Calculated properties

BaGaAlS4 [P4/nbm], at 600 K | r2SCAN+rVV10 | κ_ph: 2.2 W/m·K | lattice contribution to thermal conductivity in the isotopically pure limit: 2.2 W/m·K | lattice thermal conductivity κ_L for 100 nm grains: 1.7 W/m·K | lattice thermal diffusivity: 1.4 mm²/s | constant-volume heat capacity: 1.58 MJ/(m³ K) | heat-capacity-weighted mean anharmonic linewidth relative to frequency (%): 3.7
rhombohedral ordered Hf0.75Ti0.25Al2 [R3m, #160], point defect Sc_Ti, sublattice concentration 1/4 | r2SCAN+D3(BJ)+SOC (remark: doubtful: it includes the strain energy of another functional's geometry) | substitution energy E_sub: -0.39 eV